Simulation summary

Rh₇Sb₆Tb₄ in #229
functional: ab initio molecular dynamics (r2SCAN, at a learned potential's melting point)
ΔH_fus (AIMD): 503 kJ/mol
relative volume change upon fusion: 9.7 %
solid-phase volume Vs at the calculated Tm (AIMD): 21.02 Å³/atom
melt density from ab initio molecular dynamics at the calculated melting temperature: 8.84 g/cm3
AIMD mean atomic diffusivity in the liquid at the calculated Tm: 1.2 10⁻⁵ cm²/s
N(EF) of the liquid at the calculated Tm (AIMD): 0.60 per eV and atom

CaPdBi in Pnma
functional: ab initio molecular dynamics (r2SCAN, at a learned potential's melting point)
ΔH_fus (AIMD): 56.4 kJ/mol
relative volume change upon fusion: 6.9 %
solid-phase volume Vs at the calculated Tm (AIMD): 26.25 Å³/atom
melt density from ab initio molecular dynamics at the calculated melting temperature: 7.01 g/cm3
AIMD mean atomic diffusivity in the liquid at the calculated Tm: 1.3 10⁻⁵ cm²/s
N(EF) of the liquid at the calculated Tm (AIMD): 0.42 per eV and atom

Al₁₂AuY₄ in #229
functional: ab initio molecular dynamics (r2SCAN, at a learned potential's melting point)
ΔH_fus (AIMD): 359 kJ/mol
relative volume change upon fusion: 8.1 %
solid-phase volume Vs at the calculated Tm (AIMD): 20.40 Å³/atom
melt density from ab initio molecular dynamics at the calculated melting temperature: 3.88 g/cm3
AIMD mean atomic diffusivity in the liquid at the calculated Tm: 1.3 10⁻⁵ cm²/s
N(EF) of the liquid at the calculated Tm (AIMD): 0.49 per eV and atom

Ni₄Sc₃Si₄ in #71
functional: ab initio molecular dynamics (r2SCAN, at a learned potential's melting point)
ΔH_fus (AIMD): 340 kJ/mol
relative volume change upon fusion: 6.6 %
solid-phase volume Vs at the calculated Tm (AIMD): 15.13 Å³/atom
melt density from ab initio molecular dynamics at the calculated melting temperature: 4.51 g/cm3
AIMD mean atomic diffusivity in the liquid at the calculated Tm: 2.1 10⁻⁵ cm²/s
N(EF) of the liquid at the calculated Tm (AIMD): 0.57 per eV and atom